According to vdW-DF2, BrCl3N4Ti4 [Fmm2] has a cell volume of 883.7 Å³ and a number of atoms in the cell of 48.